Computed values

When glassy SiAlON (22.6 at.% Si, 16.3 at.% Al, 44 at.% O and 17.1 at.% N) is calculated with r2SCAN+rVV10 (remark: a learned potential made the glass; this method failed its lab check; its conductivities tend to be low), the AF thermal conductivity at 100 K is 0.479 W m⁻¹ K⁻¹, the AF thermal conductivity at 150 K is 0.740 W m⁻¹ K⁻¹, the AF thermal conductivity at 200 K is 0.936 W m⁻¹ K⁻¹, the AF thermal conductivity at 250 K is 1.08 W m⁻¹ K⁻¹, the AF thermal conductivity at 400 K is 1.34 W m⁻¹ K⁻¹ and the AF thermal conductivity at 500 K is 1.43 W m⁻¹ K⁻¹.

When glassy silicon niobium germanium oxide (Si0.42Nb0.32Ge0.26O2.16) is calculated with r2SCAN+rVV10 (remark: a learned potential made the glass; the cells have voids; this method failed its lab check; its conductivities tend to be low), the AF thermal conductivity at 100 K is 0.374 W m⁻¹ K⁻¹, the AF thermal conductivity at 150 K is 0.487 W m⁻¹ K⁻¹, the AF thermal conductivity at 200 K is 0.560 W m⁻¹ K⁻¹, the AF thermal conductivity at 250 K is 0.612 W m⁻¹ K⁻¹, the AF thermal conductivity at 400 K is 0.704 W m⁻¹ K⁻¹ and the AF thermal conductivity at 500 K is 0.738 W m⁻¹ K⁻¹.